Ca₅In₃La (P6₃/mcm, #193); r²SCAN; occupation n_5p per In atom: 3.3; occupied In 5p band centre relative to E_F: -0.99 eV
AlCuS₄Zr (Imma, #74), n-type conduction; HSE06+SOC; thermoelectric power at 900 K and a carrier density of 1e+18 cm⁻³: -454 μV K⁻¹; thermoelectric power at 900 K and a carrier density of 1e+19 cm⁻³: -331 μV K⁻¹; thermoelectric power at 900 K and a carrier density of 1e+20 cm⁻³: -166 μV K⁻¹
Au₂CaMg₉ (I4₁/amd, #141); r²SCAN; Ca 3d partial density of states at the Fermi level per eV per Ca atom: 0.91; Au 5d partial density of states at the Fermi level per eV per Au atom: 0.040
Ag₂Al₃NiSc₂Zr (Amm2, #38); r²SCAN; width of the energy range where the principal components of Re ε differ in sign: 0.00 eV; mean imaginary part of the interband dielectric function from 800 to 2500 nm: 33